DFT results

## CuSbSe2 [P3m1]
r²SCAN+rVV10 results
ΔE vs. competing phases: 46 meV per atom

## orthorhombic lead cadmium zirconium oxide (Pb₁₅CdZr₁₆O₄₈) [Imm2]
HSE06 results
remark: with spin-orbit coupling
ΔE vs. competing phases: 67 meV per atom

## RaRhCuH6 [P63/m]
r2SCAN results
ΔE vs. competing phases: -12 meV per atom

## cubic Ta₃Pd intermetallic [Pm-3n]
r2SCAN results
remark: with spin-orbit coupling
ΔE vs. competing phases: 41 meV per atom

## monoclinic Zn₃HfPN₅ [Cm]
r²SCAN+rVV10 results
ΔE vs. competing phases: 19 meV per atom

## monoclinic strontium thorium hafnium nitride (Sr₂Th₃Hf₅N₁₀) [C2/m]
r2SCAN results
remark: with spin-orbit coupling
ΔE vs. competing phases: 41 meV per atom

## monoclinic gadolinium scandium oxide (GdSc₃O₆) [P2₁/c]
r2SCAN results
ΔE vs. competing phases: 30 meV per atom

## triclinic Mg₂TiNbO₅N [P1]
r2SCAN results
ΔE vs. competing phases: 57 meV per atom
cohesive energy (E_coh): 6.11 eV/atom

## orthorhombic cobalt germanide (Co₇Ge) [Cmcm]
r2SCAN results
ΔE vs. competing phases: 62 meV per atom
N(E_F): 0.75 per eV per atom

## Y2ThRu6 [C2/c]
r2SCAN results
ΔE vs. competing phases: 24 meV per atom

## tetragonal copper platinum oxide (Cu₄PtO₅) [P4₂/m]
r²SCAN+U+rVV10 results
ΔE vs. competing phases: 1 meV per atom